Calculated properties

r2SCAN+rVV10 with HSE06 band edges predicts that TiSi2(010) [Cmcm] on cubic TiCoSb(110) (remark: this method failed a lab check: a barrier's change between two metals on one substrate) has an electron barrier of 0.469 eV and a hole barrier of 0.931 eV.
r2SCAN+rVV10 with HSE06 band edges predicts that hexagonal WN(10-10) on orthorhombic AlO2H(100) (remark: this method failed a lab check: a barrier's change between two metals on one substrate) has an electron barrier of 3.12 eV and a hole barrier of 4.73 eV.
r2SCAN+rVV10 with HSE06 band edges gives cubic ZrMo2(111) on cubic ZrO2(111) (remark: this method failed a lab check: a barrier's change between two metals on one substrate) an electron barrier of 0.834 eV and a hole barrier of 4.16 eV.
r2SCAN+rVV10 with HSE06 band edges gives TeO2(101) with an In(101) overlayer an electron barrier of 1.37 eV.